Ga2NiMg8 in C2/m by r²SCAN => reflectance at 450 nm 75 %, reflectance at 550 nm 73 %, reflectance at 633 nm 72 %, reflectance at 650 nm 71 %